First-principles data

1. HgGeSe (P3m1): r2SCAN+rVV10 bulk modulus K 23 GPa
2. SnFe6 (R-3m): r²SCAN bulk modulus K 153 GPa
3. Sn2MgY2 (P4/mbm): r²SCAN bulk modulus K 66 GPa
4. Y5CaP2S4 (P-3m1): r²SCAN bulk modulus K 87 GPa
5. Ir5Fe (Amm2): r²SCAN bulk modulus K 330 GPa
6. Zr2HfB6 (P6/mmm): r²SCAN bulk modulus K 248 GPa
7. Pt9ZrSc2 (P4/mmm): r²SCAN bulk modulus K 226 GPa
8. In3MgSr3 (C2/m): r²SCAN bulk modulus K 31 GPa
9. PtCo4Fe (F-43m): MACE-MPA-0 (machine-learned potential) bulk modulus K 226 GPa
10. Ni5Mo (Cmmm): PBEsol bulk modulus K 244 GPa
11. BaZnMoF7 (P21/c): r2SCAN+U bulk modulus K 59 GPa
12. Ir13Fe3 (Amm2): PET-OMat-S (machine-learned potential) bulk modulus K 131 GPa
13. AlYSe3 (Pm): r2SCAN+rVV10 bulk modulus K 33 GPa
14. Zn3Ti3C (Fd-3m): r²SCAN bulk modulus K 141 GPa
15. RhAsSe (Pca21): r²SCAN bulk modulus K 142 GPa
16. AgPd2W (P4/mmm): HSE06 bulk modulus K 174 GPa
17. PaNBr (R-3m): r2SCAN+rVV10 bulk modulus K 50 GPa
18. Ga2PtSr (Cmcm): r²SCAN bulk modulus K 77 GPa
19. Rb2HTeI (R3m): r2SCAN+rVV10 bulk modulus K 11 GPa
20. C15 Cr2Zr: r2SCAN+rVV10 bulk modulus K 73 GPa [expt.: bulk modulus 162 GPa (C15)]
21. BeNi2 (Pnma): r²SCAN bulk modulus K 204 GPa
22. V4CP2N (P-3m1): r²SCAN bulk modulus K 237 GPa
23. scheelite-type AgTcO4 (I41/a): r²SCAN bulk modulus K 50 GPa
24. Ga3ZnSr2 (Cm): r²SCAN bulk modulus K 46 GPa
25. Lu3RuGa2Zn3 (P-62m): r²SCAN bulk modulus K 91 GPa
26. LiLuF4 (I41/a): BEEF-vdW bulk modulus K 79 GPa [expt.: bulk modulus 85 GPa (scheelite, 298 K, Birch-Murnaghan fit, synchrotron powder XRD)]
27. PtRhVNb (Pmmm): r²SCAN bulk modulus K 226 GPa
28. double perovskite In2MnNiO6: r2SCAN+U bulk modulus K 194 GPa
29. BaCa5Ag2 (Immm): r²SCAN bulk modulus K 21 GPa
30. marcasite-type OsAs2: r²SCAN bulk modulus K 181 GPa
31. Nb2CaSrB8 (Immm): PBEsol bulk modulus K 187 GPa
32. V3Rh2Pt (Imma): r²SCAN bulk modulus K 227 GPa